Calculated properties

La2TeSO2 (No. 39) was studied in PBE, where its energy of mixing from LaSO and LaTeO in the Cmce structure equals -1.606 meV/atom.